Simulation summary

orthorhombic Cr2FeIr6 (Fmmm) | DFT-r2SCAN | ω_p 3.99 eV | root-mean-square Fermi velocity 3.45 ×10⁵ m/s | figure of merit ρ_0λ 12.0 ×10⁻¹⁶ Ω m² | minimum plasma frequency 3.16 eV | ħω_p (max) 4.86 eV | electrical resistivity times electron mean free path (ρ·λ) for transport along the best axis 8.62 ×10⁻¹⁶ Ω m²
monoclinic YAl3N4 (Cm), N monovacancy, 2a site (0.57, 0, 0.27), most favorable growth conditions for the defect | r²SCAN with HSE06 band edges (remark: further charges may be stable) | defect formation enthalpy with the Fermi energy at midgap -0.19 eV
tetragonal Cs2MoF5 (P4/mmm) | DFT-PBEsol | maximum local spin moment 2.426 μ_B
rhombohedral RuGaH6 (R-3) | DFT-PBEsol | computed energy band gap 0.00 eV
C2/m Al2O3(100) on Fm-3m Ag(100) | r²SCAN+rVV10 (remark: this method missed its lab check) | static dielectric constant ε_⊥ of the film perpendicular to its plane 8.13
Au(111) grown on KH(100) | r²SCAN+rVV10 (remark: this method failed a lab check: work of separation) | W_sep 0.744 J m⁻²
triclinic BaLaBiNiO6 (P1) | r²SCAN+U | ω_max 617 1/cm | highest LO phonon frequency at Γ 603 1/cm | ⟨ω_ph⟩ 276 1/cm | Θ_D from the first moment of the phonon DOS 530 K | largest phonon band gap 17 1/cm | zero-point energy (ZPE) 51.4 meV/atom
tetragonal TaNb2Zn (P4/mmm) | DFT-r2SCAN | 400–700 nm absorption cross section per volume of a sphere in water in the small-particle limit 12 μm²/μm³ | 700–1350 nm absorption cross section per volume of a sphere in water in the small-particle limit 3.6 μm²/μm³
triclinic Y5GaS9 (P-1) | r²SCAN+rVV10 shifted to the HSE06 gap | n(0) 2.32 | high-frequency dielectric constant 5.38 | 589 nm refractive index 2.45 | optical anisotropy Δn in the long-wavelength limit 0.039 | birefringence (λ = 589 nm) 0.045 | Abbe number V_d 13
tetragonal Ni2Pd5Cu4Au (P4/mmm), double counting: fixed, bands: pbesol, kelvin: 600 | PBEsol+DMFT at 600 K with a fixed double counting, paramagnetic | E_g (DMFT, paramagnetic) 0.0 eV
orthorhombic C2H2F3NO (P2_12_12_1) | r²SCAN+rVV10 | minimum H–N interatomic distance 1.03 Å | minimum C–H interatomic distance 1.10 Å | minimum C–O interatomic distance 1.22 Å | minimum C–F interatomic distance 1.34 Å
monoclinic C16H12O2S2 (P2_1/c) | r²SCAN+rVV10 | S 3p electron count per atom (filled states) 3.8 | normalized first moment of the occupied S 3p projected density of states about the VBM -3.88 eV